First-principles data

compound & symmetry & case & functional & result \\
\hline
Ti3FeIr2 & P4/mmm & (101) surface, 5.6 Å film & r²SCAN+rVV10 & E$_{vac}$ − E$_F$ 3.86 eV \\
potassium promethium dysprosium oxide K$_3$PmDy$_2$O$_6$ & #12 & - & r²SCAN shifted to the HSE06 gap & index of refraction at 589 nm for light polarized perpendicular to the ab-plane 1.79; real part of the refractive index for E ∥ a at 589 nm 1.87; n (E ∥ b, λ = 589 nm) 1.87 \\
La$_4$PtGa intermetallic & #11 & - & r²SCAN & ρλ along the worst axis 32.1 ×10⁻¹⁶ Ω m²; transport spin polarization P$_t$ -2 % \\
BaMnF5 & P212121 & at 300 K & r²SCAN+U & 50% thermal conductivity accumulation frequency at 100 nm grain size 46 1/cm; 90% thermal conductivity accumulation frequency at 100 nm grain size 154 1/cm \\
lanthanum platinum iodide LaPtI & #164 & (0001) biaxial strain, ε = +0.75% & r²SCAN+D3(BJ) & lowest optical-branch frequency at the BZ center (negative for an imaginary mode) 42.76 1/cm \\
vanadium technetium carbide V$_2$TcC & #166 & spin-orbit: if heavy & r²SCAN with the coupling to phonons & r2SCAN electronic specific heat coefficient γ, including any spin-orbit correction 10.54 mJ/(mol K²) \\
V$_6$CuNi intermetallic & #200 & - & PET-OMat-S (machine-learned potential) & lowest optical-branch frequency at the BZ center (negative for an imaginary mode) 152.2 1/cm \\
Zr4C3O & Cmmm & - & r²SCAN & Fermi velocity v$_F$ (rms) 0.73 ×10⁶ m/s; logarithmic average phonon frequency ω$_{log}$ 37 meV; λ-weighted rms phonon frequency √⟨ω²⟩ 47 meV; λ⟨(ħω)²⟩ 870 meV²; phonon energy at which the cumulative electron-phonon coupling λ(ω) reaches half its total 36 meV; high-energy cut-off of the phonon spectrum 81 meV \\
potassium ytterbium bismuth antimonide K$_2$Yb$_2$BiSb & #99 & Sb-121 Moessbauer spectrometry & r²SCAN+rVV10 & chemical isomer shift of antimony with respect to InSb 1.32 mm/s; Sb quadrupole interaction eQV_zz -1.78 mm/s; Sb-site V$_{zz}$ 4.07 ×10²¹ V/m²; EFG asymmetry parameter η at the Sb site 0.00 \\
LaTaON2 & Fmmm & - & r²SCAN & mean Bader charge on lanthanum atoms 2.01 e; mean Bader charge on tantalum atoms 2.73 e; mean Bader charge on oxygen atoms -1.36 e; mean Bader charge on nitrogen atoms -1.70 e \\
Al$_6$CoNi$_2$PtRu$_2$ & #107 & - & SevenNet-0 (machine-learned potential) & transverse elastic wave velocity in the polycrystal 2.288 km/s; θ$_D$ from elastic constants 327.9 K \\
AlCuGeS$_4$ & #82 & positive charge carriers (holes) & r²SCAN + SOC & Seebeck coefficient at 900 K and a carrier concentration of 1e+18 cm⁻³ 864 μV/K; Seebeck coefficient at 900 K and a carrier concentration of 1e+19 cm⁻³ 665 μV/K; Seebeck coefficient at 900 K and a carrier concentration of 1e+20 cm⁻³ 467 μV/K; Seebeck coefficient at 900 K and a carrier concentration of 1e+21 cm⁻³ 268 μV/K \\